First-principles data

Co$_2$FePaO$_6$ (space group R3)
functional: r2SCAN+U
electron mass (in the ab plane): 12 m_e
electron mass (along c): 11 m_e